Simulation summary

| formula | symmetry | method | theoretical band gap [eV] |
|---|---|---|---|
| trigonal Mg5Fe(CO3)6 | P-3, trigonal | DFT-r2SCAN | 1.23 |
| monoclinic Cu8O7 | Cm, monoclinic | DFT-r2SCAN | 0.00 |